Computed values

Crystal, Space group, Method, Unit cell volume [Å³], Number of formula units Z
BaPbZr2O6, Pmm2, rVV10, 152.2, 1